r²SCAN+rVV10 run on SrMnTeO₆ (P312, No. 149) finished: cell volume V (Z = 1) = 119.6 Å³, volume per atom = 13.29 Å³
DFT (PBE) run on CSiO4 (F-43m) finished: cell volume V (Z = 4) = 327.3 Å³
r2SCAN meta-GGA run on ordered PbS₀.₁₂₅Se₀.₃₇₅Te₀.₅ (R3̄m, No. 166) finished: cell volume V (hexagonal axes, 48 atoms) = 1520 Å³, volume per atom = 31.67 Å³
r²SCAN+rVV10 run on KNOF2 (Pnma) finished: cell volume V (Z = 4) = 299.6 Å³